r2SCAN+rVV10 gives monoclinic francium technetium oxide (Fr$_3$TcO$_3$) [P2$_1$/m, monoclinic] a largest magnetic moment from the spin density integrated over an atomic sphere of 0.88 Bohr magnetons. HSE06 gives tetragonal Cu1 In1 S4 Si1 [I$\bar{4}$, tetragonal] a calculated minimum direct band gap of 2.80 eV and a calculated E$_{gap}$ with SO coupling of 2.72 eV. r2SCAN+SOC predicts that γ-CaP$_2$O$_6$ has an energy separation of the spin-split valence bands of 0.00 meV and a conduction-band spin splitting Δ$_c$ of 0.00 meV. r2SCAN+rVV10 with HSE06 band edges predicts that Nb$_3$Sn(100) [Pm$\bar{3}$n] on a CdO(100) [Fm$\bar{3}$m] substrate (remark: this method failed a lab check: a barrier's change between two metals on one substrate) has an n-type SBH of -0.92 eV and a p-type SBH of 1.79 eV.